DFT results

[r2SCAN] LaZn₃Al in I4mm, #107 (remark: metallic, and in good metals electrons carry most of the heat): electron thermal conductivity ke at 300 K (WF law) = 40 W/m·K, bulk/shear modulus ratio = 1.65, speed of longitudinal sound waves = 4.74 km/s, shear-wave speed cs = 2.74 km/s, Debye sound velocity vD = 3.05 km/s, Debye characteristic temperature = 336 K, theoretical minimum κL = 0.78 W/m·K